{"compound": "Fr3Rb2(O2)4", "space_group": "C2/m", "method": "HSE", "theoretical single-spin-channel band gap [eV]": 4.34}